Simulation summary

Calculations on Cs3Sr2CeO6 (C2/m) with hybrid DFT (HSE06) yield a sizes of the largest moments within atomic spheres (O) of 0.23 μB.

With DFT (r2SCAN), we obtain for DyCo3B2 (P6/mmm) (remark: 4f moments left out) a log moment slope with log volume of 3.08 and a hydrostatic bulk modulus of 209 GPa.

With DFT (r2SCAN), we obtain for orthorhombic distrontium silicide (for T = 600 K) a frequency below which heat is carried (50%) of 40 cm-1 and a frequency below which heat is carried (90%) of 121 cm-1.

Calculations on Ti2Cr (Cmcm) with DFT (r2SCAN) (remark: without LO-TO splitting) yield a highest zone-center phonon of 282 cm⁻¹.

With DFT (r2SCAN), we obtain for RbKZnO2 (I4mm) a volume of 21.6 Å³ per atom.

Calculations on Nb8Re (I4/mmm) (P = 16 GPa) with DFT (r2SCAN) yield a change in volume of -7.030 %.

With hybrid DFT (HSE06), we obtain for Ra3V2S8 (R-3m) a theoretical band gap of 2.25 eV.

With r2SCAN+U, we obtain for Mg5Ni3O8 (R-3m) a distance to the next valence band of its spin of 0.00 eV.

With optB86b-vdW, we obtain for Na2TlNbO4 (I-42m) (+2% biaxial (110) strain at constant perpendicular cell length) an electron effective mass of 0.69 electron masses.

With r2SCAN shifted to the HSE06 gap, we obtain for ErCoH6 (R-3m) a refractive index at 589 nm (across c) of 2.61 and a refractive index at 589 nm (along c) of 2.73.

Calculations on Pb3HgSe2Te2 (R-3m) with GFN1-xTB (tight binding) yield a shear modulus (Hill average) of 39.53 GPa, a Young's modulus (Hill average) of 102.9 GPa, an elastic constant C11 of 127.4 GPa, an elastic constant C12 of 47.80 GPa, an elastic constant C13 of 76.97 GPa and an elastic constant C33 of 125.1 GPa.

With DFT (r2SCAN), we obtain for PdAg5Au6 (C2/m) a volume of 17.2 Å³ per atom.